DFT results

## β-SnF$_{2}$ in No. 19
r2SCAN results
elastic shear modulus: 5.1 GPa
tensile modulus: 13.6 GPa
Poisson coefficient: 0.33
ρ: 4.75 g/cm3
bulk modulus under hydrostatic loading: 11.4 GPa
universal anisotropy: 7.2
experiment: SnF2 (monoclinic, C2/c): shear modulus 12.06 GPa (single crystal, 293 K, Hill average of single-crystal constants, ultrasonic pulse), Poisson's ratio 0.216 (single crystal, 293 K, Hill average of single-crystal constants, ultrasonic pulse), density 4.87 g/cm³ (single crystal), bulk modulus 17.19 GPa (single crystal, 293 K, adiabatic, Hill average of single-crystal constants, ultrasonic pulse)

## Ba$_{6}$Ni$_{3}$ScHfOsO$_{18}$ in No. 160
r2SCAN results
elastic shear modulus: 76 GPa
tensile modulus: 194 GPa

## NbMoGaC in No. 164
r2SCAN results
elastic shear modulus: 105 GPa
tensile modulus: 267 GPa
Poisson coefficient: 0.27
ρ: 8.12 g/cm3
bulk modulus under hydrostatic loading: 195 GPa
universal anisotropy: 0.61

## skutterudite Sn$_{3}$Ir$_{2}$Te$_{3}$
r2SCAN+rVV10 results
elastic shear modulus: 58.9 GPa
tensile modulus: 147 GPa
Poisson coefficient: 0.25
ρ: 9.08 g/cm3
bulk modulus under hydrostatic loading: 97.5 GPa
universal anisotropy: 0.24

## MgV$_{4}$O$_{8}$ in No. 8
r2SCAN+U results
elastic shear modulus: 59.9 GPa
tensile modulus: 157 GPa
Poisson coefficient: 0.31
ρ: 3.96 g/cm3
bulk modulus under hydrostatic loading: 134 GPa
universal anisotropy: 0.51

## BaZnGa in No. 187
r2SCAN+rVV10 results
elastic shear modulus: 14 GPa
tensile modulus: 38 GPa

## CaGaO(BO$_{3}$) in No. 37
r2SCAN results
elastic shear modulus: 27.1 GPa
tensile modulus: 73.6 GPa
Poisson coefficient: 0.36
ρ: 3.26 g/cm3
bulk modulus under hydrostatic loading: 87.5 GPa
universal anisotropy: 1.3

## Sc$_{3}$MgAl$_{12}$ in No. 123
r2SCAN results
elastic shear modulus: 64.5 GPa
tensile modulus: 156 GPa
Poisson coefficient: 0.21
ρ: 2.93 g/cm3
bulk modulus under hydrostatic loading: 88.9 GPa
universal anisotropy: 0.01